TaNbFe2B2 in #38 was studied in DFT-r2SCAN (remark: metallic, and in good metals electrons carry most of the heat), where its bulk/shear modulus ratio equals 1.58, its longitudinal sound velocity equals 6.62 km s⁻¹, its transverse elastic wave velocity vt equals 3.87 km s⁻¹, its mean sound velocity vm equals 4.29 km s⁻¹, its θD equals 566 K and its minimum lattice thermal conductivity equals 1.6 W/(m K).
Within DFT-r2SCAN, Bi2MgTiO6 in #1 (remark: signs depend on the cell's orientation) is found to have a piezoelectric tensor component e21 of 0.82 C/m2, a piezoelectric tensor component e22 of -1.57 C/m2, a piezoelectric tensor component e23 of -0.34 C/m2, a piezoelectric tensor component e24 of 1.46 C/m2, a piezoelectric tensor component e25 of -0.13 C/m2 and a piezoelectric tensor component e26 of -1.28 C/m2.
BiVO2(SeO3)2 in P21/c was studied in r²SCAN+rVV10, where its energy required to separate the solid into free neutral atoms equals 4.45 eV per atom.
Ba vacancy in Ba2TiOF6 in Cc (site 4a at 0 0.12 0, in the growth that favours it most) was studied in r²SCAN with HSE06 band edges (remark: further charges may be stable), where its formation energy (EF = Eg/2) equals 2.85 eV.
Within r²SCAN+U, Cs3Na2UCl9 in #164 is found to have an electron occupation of the 5p subshell per cesium atom of 6.0, a band center ε_5p − E_VBM of occupied Cs states of -6.68 eV, an electron occupation of the 6d subshell per uranium atom of 2.2, an electron occupation of the 5f subshell per uranium atom of 2.8, a band center ε_5f − E_VBM of occupied U states of -0.83 eV and an electron occupation of the 3p subshell per chlorine atom of 5.6.
The 155Gd Mössbauer spectrum of Gd2Si2O7 in C2/m was studied in DFT-r2SCAN, where its Gd isomer shift relative to the SmPd3 source equals 0.52 mm/s, its gadolinium nuclear quadrupole coupling e²Qq equals 8.68 mm/s, its EFG Vzz (Gd) equals 19.7 ×10²¹ V/m² and its EFG asymmetry parameter η at the Gd site equals 0.58.
Within DFT-r2SCAN, MgAgHf2Zr2Pd2 in #99 (3 + 3 superlattice) is found to have a D_calc of 9.446 g cm⁻³, an average nearest-neighbor distance ⟨dNN⟩ of 2.853 Å, a cell length a of 3.332 Å, a lattice constant c of 42.02 Å, a mean bond length at the Mg site for 13-fold coordination of 3.111 Å and a mean bond length at the Ag site for 13-fold coordination of 3.038 Å.
TlCo(SO4)2 in #12 was studied in r²SCAN+U, where its electron DOS mass mde equals 8.4 m₀, its CB effective density of states at 300 K equals 6.1e+20 per cm³, its energy separation to the next conduction band of the same spin equals 0.14 eV, its hole effective mass mh* equals 3.5 m₀, its hole DOS effective mass equals 4.7 m₀ and its hole effective density of states (Nv) at 300 K equals 2.5e+20 per cm³.
Within r²SCAN+U, KPuMo2O8 in P-3m1 is found to have an EFG Vzz (K) of -2.38 ×10²¹ V/m², an EFG asymmetry parameter η at the K site of 0.00, an abs(CQ) for K of 3.46 MHz, a highest NQR transition frequency for K of 1.73 MHz, an EFG Vzz (Mo) of -0.018 ×10²¹ V/m² and an EFG asymmetry parameter η at the Mo site of 0.31.
Within DFT-r2SCAN, scheelite-type SrMoO4 in I41/a is found to have a (∂Eg/∂T)_V at 300 K of -1.13 meV/K, a band gap ZPR at fixed lattice parameters of -637 meV and a phonon-induced band gap shift at 300 K (fixed lattice, including zero-point motion) of -836 meV.
amorphous 50HfO2·24SiO2·15BaO·11TiO2 was studied in r²SCAN+rVV10 (remark: a learned potential made the glass), where its electronic dielectric constant εel equals 3.55 and its static dielectric constant equals 15.2.
YInO3 in P63cm was studied in DFT-r2SCAN, where its shear modulus μ equals 64 GPa and its Young's modulus (Y) equals 170 GPa.
BaMg5Si3 in Cmcm was studied in DFT-r2SCAN (remark: without LO-TO splitting), where its highest phonon wavenumber at q = 0 (without LO–TO splitting) equals 372 1/cm.
Within DFT-HSE06, CaFe2(SeO3)4 in #1 is found to have a calculated smallest direct gap of 3.33 eV.
WCu2In in #123 was studied in DFT (LDA), where its electronic density of states near the Fermi level (within about 0.2 eV) equals 0.323 states/eV per atom and its mean magnitude of the group velocity on the Fermi surface equals 6.266 10⁵ m/s.
Within DFT-r2SCAN, Co4Ga3Ge in #123 is found to have an electron occupation of the 4s subshell per germanium atom of 1.3, a normalized first moment of the occupied Ge 4s projected density of states about EF of -10.02 eV, an electron occupation of the 4p subshell per germanium atom of 2.9 and a normalized first moment of the occupied Ge 4p projected density of states about EF of -5.19 eV.